Computed values

HSE06 run on Ce3YRh4P4 (C2) finished: unit cell volume (Z = 2) = 444.5 Å³
r²SCAN run on Rh2Sn6Ge (Pcca) finished: unit cell volume (Z = 4) = 795.2 Å³
r²SCAN run on zinc-blende BeSe finished: unit cell volume = 138.0 Å³, number of atoms in the cell = 8
PBEsol run on Hf3UN4 (No. 221) finished: unit cell volume = 96.20 Å³, number of atoms in the cell = 8